B₆₀C₄₀ glass (1.971 g/cm3) / r²SCAN+rVV10 (remark: a learned potential made the glass) / elastic modulus (E) 207.758 GPa / mean coordination number ⟨r⟩ 4.057 / mean bond length ⟨d⟩ 1.654 Å / formation energy per atom 0.385 eV per atom / pressure P -5.522 GPa
amorphous B57N19H14Si10 at 2.378 g/cm³ / r²SCAN+rVV10 (remark: a learned potential made the glass) / elastic modulus (E) 244.285 GPa / mean coordination number ⟨r⟩ 4.626 / mean bond length ⟨d⟩ 1.739 Å / formation energy per atom -0.224 eV per atom / pressure P 3.370 GPa
B₄₃H₂₄N₂₂C₁₁ glass (2.698 g/cm3) / r²SCAN+rVV10 (remark: a learned potential made the glass) / elastic modulus (E) 419.647 GPa / mean coordination number ⟨r⟩ 4.146 / mean bond length ⟨d⟩ 1.591 Å / formation energy per atom -0.232 eV per atom / pressure P 22.191 GPa
Si₆₈N₂₅H₇ glass (2.479 g/cm3) / r²SCAN+rVV10 (remark: a learned potential made the glass) / elastic modulus (E) 136.067 GPa / mean coordination number ⟨r⟩ 3.716 / mean bond length ⟨d⟩ 2.095 Å / formation energy per atom -0.272 eV per atom / pressure P -0.293 GPa